First-principles data

orthorhombic ordered CdTe0.75S0.25 (space group #31) / r2SCAN+rVV10 and r2SCAN / largest longitudinal piezoelectric stress constant: 0.19 C m⁻² / largest longitudinal piezoelectric charge coefficient: 4.6 pC/N / maximum shear piezoelectric coefficient d: 9.1 pC/N / magnitude of the piezoelectric charge constant under hydrostatic pressure: 0.6 pC/N / max. longitudinal piezo voltage constant g: 49.0 mV m/N / max. coupling kt²: 0.5 %